Calculated properties

## monoclinic Sn4Pt2Ba3 [C2/m]
r²SCAN results
wavelength of the dip in R(λ): 500 nm
R_min at the reflectivity dip: 37 %